Na$_{4}$Cr$_{5}$O$_{12}$ in P-3, no. 147 was studied in r²SCAN (remark: another spin order may be lower), where its magnetic moment per formula unit equals 10.00 μB.

Ba$_{2}$Sr$_{2}$Fe$_{3}$O$_{8}$ in I4/mmm, no. 139 was studied in r²SCAN, where its magnetic moment per formula unit equals 0.00 μB.